Calculations on orthorhombic IrBiO₃ [#63] with r2SCAN+rVV10 yield a total magnetic moment of 0.00 μB per formula unit.
Calculations on tetragonal Ni₉Mn₂Nb [#123] with r2SCAN meta-GGA (remark: the magnetic order is undecided) yield a total magnetic moment of 11.3 μB per formula unit.
With OFR2, we obtain for MnCoRuSn [Pmmm] (remark: another spin order may be lower) a total magnetic moment of 4.07 μB per formula unit.
Calculations on tetragonal Fe₂Ba₂OSe₂H₂ [#139] with HSE06 hybrid DFT (remark: another spin order may be lower) yield a total magnetic moment of 8.00 μB per formula unit.
With r2SCAN meta-GGA, we obtain for rhombohedral ZrP₂O₆ [#148] a total magnetic moment of 0.00 μB per formula unit.
Calculations on CeCo2As2 [I4/mmm] with r2SCAN meta-GGA (remark: the magnetic order is undecided) yield a total magnetic moment of 1.46 μB per formula unit.
Calculations on rhombohedral Fe₃CuSb₂O₈ [#166] with r2SCAN meta-GGA yield a total magnetic moment of 0.00 μB per formula unit.
With r2SCAN+U+rVV10, we obtain for KAgMoCl6 [P-31c] a total magnetic moment of 2.00 μB per formula unit.
Calculations on trigonal V₂InCl₆ [#162] with r2SCAN+U+rVV10 yield a total magnetic moment of 5.03 μB per formula unit.
With r2SCAN+U, we obtain for cubic calcium scandate (CaSc₂O₄) [#227] a total magnetic moment of 0.00 μB per formula unit.
Calculations on β-Ir₂NdSi₂ with r2SCAN meta-GGA (remark: 4f moments left out) yield a total magnetic moment of 0.00 μB per formula unit.
Calculations on tetragonal Co₂GeSi [#123] with DFT-LDA (remark: another spin order may be lower) yield a total magnetic moment of 0.95 μB per formula unit.
With r2SCAN+rVV10, we obtain for orthorhombic Sn₂BiTlS₆ [#31] a total magnetic moment of 0.00 μB per formula unit.
With r2SCAN meta-GGA, we obtain for monoclinic KHC₅O₄S₂ [#14] a total magnetic moment of 0.00 μB per formula unit.
Calculations on monoclinic Be₂Si₂AsP₃ [#5] with r2SCAN meta-GGA yield a total magnetic moment of 0.00 μB per formula unit.
Calculations on triclinic CuGeF₆ [#2] with r2SCAN meta-GGA yield a total magnetic moment of 0.00 μB per formula unit.